First-principles data

Compound, Symmetry, Functional, Result
Ag2S2O7, P-1, DFT-r2SCAN, unit cell volume (Z = 2) 285.1 Å³
Zr₂Ti₂Si₃GeTe₄, C2, DFT-PBEsol, cell volume V 950.7 Å³; number of atoms in the cell 48
Cs₂PdH₆, Fm3̄m, DFT-PBEsol, unit cell volume 699.1 Å³; number of formula units Z 4; volume per atom 19.42 Å³
WIr₃, Pm3̄m, MACE-MPA-0 (machine-learned potential), cell volume V 58.68 Å³; number of formula units Z 1; volume per atom 14.67 Å³